First-principles data

OFR2 predicts that AlV4S8 in F-43m has a conventional cell volume of 875.2 Å³ and a number of atoms in the cell of 52.
r²SCAN predicts that tetragonal CdPd6Ce in P4/mmm has a conventional cell volume (Z = 1) of 133.4 Å³.
LDA predicts that tetragonal Si4C3Ge in P-4m2 has a conventional cell volume (Z = 1) of 96.17 Å³.
PET-OMat-S+D3(BJ) (machine-learned potential) predicts that cubic Cu2O in Pn-3m has a conventional cell volume (Z = 2) of 75.94 Å³ and a volume per atom of 12.66 Å³.
r2SCAN+U gives rhombohedral CaZrMoP3O12 in R3c a conventional cell volume (hexagonal axes, 108 atoms) of 1509 Å³.
r²SCAN predicts that cubic SnGa in Pm-3m has a conventional cell volume (2 atoms) of 45.66 Å³ and a volume per atom of 22.83 Å³.
MACE-MPA-0 (machine-learned potential) predicts that VGaO3 in R3c has a conventional cell volume (hexagonal axes) of 310.8 Å³, a number of formula units Z of 6 and a volume per atom of 10.36 Å³.
PET-MAD-S 1.6 (machine-learned potential) gives rhombohedral ZnCdSSe in R3m a conventional cell volume (hexagonal axes, 24 atoms) of 575.1 Å³ and a volume per atom of 23.96 Å³.
r²SCAN predicts that NaFePt2 in Pnma has a conventional cell volume of 271.0 Å³, a number of formula units Z of 4 and a volume per atom of 16.94 Å³.
PET-OMat-S (machine-learned potential) predicts that orthorhombic SnIn2PdAu4 in Pmm2 has a conventional cell volume (Z = 1) of 166.2 Å³ and a volume per atom of 20.78 Å³.
BLYP predicts that cubic ordered BeSe0.25S0.75 in P-43m has a conventional cell volume (8 atoms) of 125.3 Å³ and a volume per atom of 15.67 Å³.
SevenNet-0+D3(BJ) (machine-learned potential) predicts that RbTlBi2O4 in C2 has a conventional cell volume of 333.8 Å³ and a number of formula units Z of 2.